Calculated properties

Sc4Cu3 (R-3m) | DFT (LDA) | N(E) within ~0.2 eV of E_F: 1.100 states/eV per atom
Ta2ZrC (Cmmm), biaxially strained by +2% in the (001) plane | DFT-HSE06 | N(E) within ~0.2 eV of E_F: 0.524 states/eV per atom | average Fermi velocity: 4.029 10⁵ m/s | elastic strain energy: 17.79 meV atom⁻¹ | average in-plane normal stress (+ tensile, − compressive): 8.428 GPa
SnTe2 (I4/mmm) | optB88-vdW | N(E) within ~0.2 eV of E_F: 0.612 states/eV per atom
AuSi2 (I4/mmm) | optB88-vdW | N(E) within ~0.2 eV of E_F: 0.459 states/eV per atom | average Fermi velocity: 9.826 10⁵ m/s
full-Heusler AlCo2Mn, biaxially strained by -1.5% in the (001) plane | DFT (LDA) | N(E) within ~0.2 eV of E_F: 0.534 states/eV per atom | average Fermi velocity: 1.491 10⁵ m/s | spin polarization P close to the Fermi level: 89.52 % | maximum spin magnetic moment on a single atom: 2.446 μ_B | magnetocrystalline anisotropy energy (positive for an easy axis): 0.034 meV atom⁻¹ | magnetocrystalline anisotropy constant K (K > 0 for an easy axis): 0.497 MJ/m³
ZnPb2Te3 (Immm) | DFT-r2SCAN | N(E) within ~0.2 eV of E_F: 0.064 states/eV per atom
bcc V(001) slab, slab thickness = 5.9 Å | DFT (LDA) | N(E) within ~0.2 eV of E_F: 1.799 states/eV per atom | spin polarization P close to the Fermi level: 33.22 % | maximum spin magnetic moment on a single atom: 0.519 μ_B
ThSb, (110) film, film thickness ~11 Å | DFT-HSE06 | N(E) within ~0.2 eV of E_F: 0.637 states/eV per atom
HfU2 (P6/mmm) | DFT (LDA) | N(E) within ~0.2 eV of E_F: 1.779 states/eV per atom | average Fermi velocity: 2.086 10⁵ m/s
PtVSe2Te2 (P-3m1), cell parameters taken from TaPtSe2Te2 | r²SCAN+rVV10 | N(E) within ~0.2 eV of E_F: 0.396 states/eV per atom | spin polarization P close to the Fermi level: 66.01 % | G_VRH: 9.45 GPa | polycrystalline Young's modulus (Hill): 25.23 GPa | second-order elastic constant C11: 77.76 GPa | second-order elastic constant C12: 66.37 GPa
Ag2ZnF5 (Cmcm), (010) surface, 10.8 Å film | HISS | N(E) within ~0.2 eV of E_F: 0.337 states/eV per atom
InCu5Au6, (001) film, ≈13-Å-thick layer, film plane {110} in the underlying cubic frame, outermost Au exchanged for Ni | WC | N(E) within ~0.2 eV of E_F: 0.477 states/eV per atom
MgCdSe2 (P4/mmm), cell parameters taken from CdMgS2 | DFT (LDA) | N(E) within ~0.2 eV of E_F: 0.134 states/eV per atom
W2Nb (Fd-3m) | SCAN | N(E) within ~0.2 eV of E_F: 1.056 states/eV per atom
Al2Ag3Sr (P6/mmm), ε_[0001] = +1.5%, uniaxial | HLE17 | N(E) within ~0.2 eV of E_F: 0.487 states/eV per atom
VNi2Al (P4/mmm), +2% biaxial strain in the (001) plane, other dimensions held | MS-PBEl | N(E) within ~0.2 eV of E_F: 0.958 states/eV per atom | average Fermi velocity: 3.119 10⁵ m/s | elastic strain energy: 11.45 meV atom⁻¹ | average in-plane normal stress (+ tensile, − compressive): 7.015 GPa
Sn2Ge3C (Cm) | DFT-r2SCAN | N(E) within ~0.2 eV of E_F: 0.046 states/eV per atom
Mn (P63/mmc), at a pressure of 5 GPa | DFT-r2SCAN | N(E) within ~0.2 eV of E_F: 1.216 states/eV per atom
Sn2O (P42/mnm) | DFT-HSE06 | N(E) within ~0.2 eV of E_F: 0.346 states/eV per atom
Cu4Ag5(010) slab (Fmm2), slab thickness = 17.6 Å | DFT-PBEsol | N(E) within ~0.2 eV of E_F: 0.267 states/eV per atom
ZnFeLa2O6 (R-3) | DFT (LDA) | N(E) within ~0.2 eV of E_F: 0.590 states/eV per atom | spin polarization P close to the Fermi level: -99.99 % | maximum spin magnetic moment on a single atom: 1.662 μ_B
Hf5Ta2 (C2/m) | DFT-r2SCAN | N(E) within ~0.2 eV of E_F: 1.088 states/eV per atom
Nb2CN (P3m1) | TPSS | N(E) within ~0.2 eV of E_F: 0.681 states/eV per atom
Pd3Sc2Ca (P4/mmm), cell parameters taken from CaSc2Ni3 | TM | N(E) within ~0.2 eV of E_F: 0.552 states/eV per atom
Ga2In2NSb3 (P3m1) | DFT-PBEsol | N(E) within ~0.2 eV of E_F: 0.196 states/eV per atom
PbInSb (P63mc), biaxially strained by +3% in the (0001) plane | DFT (LDA) (remark: doubtful) | N(E) within ~0.2 eV of E_F: 0.452 states/eV per atom
Al2GaCu (Cmcm) | DFT-PBEsol | N(E) within ~0.2 eV of E_F: 0.361 states/eV per atom | G_VRH: 28.86 GPa | polycrystalline Young's modulus (Hill): 78.19 GPa | ν (Hill average): 0.355 | polycrystalline longitudinal elastic wave velocity v_l: 5.057 km s⁻¹ | polycrystalline transverse sound velocity: 2.400 km s⁻¹
NiRh2ScB (P4/mmm) | DFT-r2SCAN | N(E) within ~0.2 eV of E_F: 0.052 states/eV per atom
AgHfSc2 (P4/mmm) | WC | N(E) within ~0.2 eV of E_F: 1.022 states/eV per atom | average Fermi velocity: 2.819 10⁵ m/s
WV3C4 (Pmm2) | r²SCAN+SOC | N(E) within ~0.2 eV of E_F: 0.847 states/eV per atom
AuPtBa2 (Amm2) | HSE12s | N(E) within ~0.2 eV of E_F: 0.508 states/eV per atom | average Fermi velocity: 5.320 10⁵ m/s
ZnZr2Mg2 (I4/mmm) | TM | N(E) within ~0.2 eV of E_F: 0.692 states/eV per atom